{"formula": "monoclinic zinc arsenate (Zn₃(AsO₄)₂)", "sg": "P2₁/c", "case": "point defect As(Zn), Wyckoff position 2a at (0, 0, 0), chemical potentials most favourable to the defect", "xc": "r2SCAN with HSE06 band edges", "remark": "further charges may be stable", "defect formation energy at the valence band maximum (q = +1) [eV]": -1.15}
{"formula": "rhombohedral LiAc₂TaS₆", "sg": "R-3", "xc": "DFT (r2SCAN)", "conduction-band effective mass parallel to the ab plane [mₑ]": 0.88, "electron effective mass along the c axis [mₑ]": 0.84}
{"formula": "tetragonal PrCo₂B₂C", "sg": "I4/mmm", "xc": "DFT (r2SCAN)", "interband part of Im ε(ω) at a photon energy of 3 eV": 9.9, "interband part of Im ε(ω) at a photon energy of 5 eV": 5.6}
{"formula": "rhombohedral Ba₈P₃NBr₄", "sg": "R-3m", "xc": "r2SCAN+rVV10", "4p-projected electron count per Br site in the occupied bands": 5.7, "centre of gravity of the occupied Br 4p states with respect to the top of the valence band [eV]": -4.23}
{"formula": "orthorhombic ScGaGe", "sg": "Cmmm", "xc": "DFT (r2SCAN)", "DOS at the Fermi level [per eV per atom]": 0.42}
{"formula": "tetragonal Ta₄VMo", "sg": "P4/mmm", "xc": "DFT (r2SCAN)", "avg. Bader charge (Ta) [e]": 0.08, "avg. Bader charge (V) [e]": 0.30, "avg. Bader charge (Mo) [e]": -0.61}
{"formula": "triclinic FeNbVO₆", "sg": "P1", "xc": "DFT (PBEsol)", "ρ [g/cm³]": 4.714, "nearest-neighbor distance averaged over all atoms [angstrom]": 1.819, "lattice parameter along the a axis [angstrom]": 3.732, "b [angstrom]": 5.113, "unit cell dimension c [angstrom]": 6.258, "average of the 4 shortest interatomic distances from the Fe site [angstrom]": 1.903}
{"formula": "cubic Zn₃MnSe₄", "sg": "P-43m", "xc": "DFT (r2SCAN)", "convex hull distance ΔE_hull [meV/atom]": 13, "energy of cohesion [eV per atom]": 3.08, "ρ [g/cm³]": 5.03}
{"formula": "monoclinic Ba₂CaCuNi₂F₁₄", "sg": "Cc", "xc": "r2SCAN+U shifted to the HSE06 gap", "refractive index for 589 nm light polarised parallel to the b-axis": 1.32, "n at 589 nm along the indicatrix axis 27° from the crystallographic c axis": 1.60, "RI at 589 nm (vibration direction 29° from a)": 1.73}
{"formula": "ZrRhPdZn", "sg": "I-4m2", "xc": "DFT (r2SCAN)", "DOS at the Fermi level [per eV per atom]": 0.32}
{"formula": "orthorhombic ScCo₅P₃", "sg": "Pnma", "xc": "DFT (r2SCAN)", "fractional change in magnetic moment per fractional change in volume": 1.86, "bulk modulus under hydrostatic loading [GPa]": 214}
{"formula": "Sb4Te3", "sg": "R-3m", "xc": "r2SCAN+rVV10", "lightness (L*)": 88, "CIELAB red-green coordinate a*": 1, "CIELAB b*": -3, "CIELAB chroma": 3}
{"formula": "MgAg2SiS4", "sg": "I-42m", "case": "at 1 GPa", "xc": "DFT (PBEsol)", "volume [A^3/atom]": 21}
{"formula": "monoclinic SrMoF₇", "sg": "P2₁", "xc": "r2SCAN+U", "remark": "without LO-TO splitting", "ω_max(Γ) [1/cm]": 641}
{"formula": "orthorhombic CuRhSiS₄", "sg": "Imma", "case": "T/K = 600", "xc": "DFT (r2SCAN)", "ω at 50% κph accumulation (100 nm grains) [1/cm]": 79, "ω at 90% κph accumulation (100 nm grains) [1/cm]": 211}
{"formula": "orthorhombic CaNiHf₂O₇", "sg": "Cmcm", "xc": "r2SCAN+rVV10", "volume [A^3/atom]": 11}
{"formula": "stibnite Sb2S3", "sg": "Pnma", "case": "at 300 K", "xc": "r2SCAN+rVV10", "a-axis lattice thermal conductivity of a single 100 nm grain [W/(m K)]": 0.39, "κL along b in a single 100 nm grain [W/(m K)]": 2.3, "c-axis lattice thermal conductivity of a single 100 nm grain [W/(m K)]": 0.77}
{"formula": "silicon yttrium lanthanum oxynitride glass (Y/(Si+Y+La) = 0.2, La/(Si+Y+La) = 0.09, N/(N+O) = 0.32)", "xc": "r2SCAN+rVV10", "remark": "a learned potential made the glass", "amorphous limit of thermal conductivity (Cahill–Pohl) at 300 K [W/(m K)]": 1.1, "Cahill-Pohl lower limit to the thermal conductivity at high T [W/(m K)]": 1.3, "P-wave velocity VP [km s⁻¹]": 6.23, "shear wave speed [km s⁻¹]": 3.44}
{"formula": "triclinic C₉H₁₀ClCuNO₃P", "sg": "P-1", "xc": "hybrid DFT (HSE06)", "calculated bandgap energy [eV]": 3.4}
{"formula": "LiIrPt2", "sg": "Cmmm", "xc": "DFT (r2SCAN)", "N_5d(EF) of Ir in states/(eV·Ir atom)": 0.84, "N_5d(EF) of Pt in states/(eV·Pt atom)": 0.46}
{"formula": "orthorhombic ordered Ba₀.₅Ca₀.₅NiRuGe₂", "sg": "C222", "xc": "DFT (r2SCAN)", "volume [A^3/atom]": 19}
{"formula": "Ba8PdAu2", "sg": "C2/m", "xc": "DFT (r2SCAN)", "electronic density of states N(EF) with SO coupling [per eV per atom]": 0.97}
{"formula": "orthorhombic RbZnPuSe₃", "sg": "Cmcm", "xc": "r2SCAN+rVV10", "E_form [eV per atom]": -1.5}
{"formula": "Ge₀.₃₇Te₀.₁₄Se₀.₄₉ glass", "xc": "r2SCAN+rVV10", "remark": "a learned potential made the glass; this method failed its lab check; its conductivities tend to be low", "Allen-Feldman thermal conductivity at 600 K [W/(m K)]": 0.155}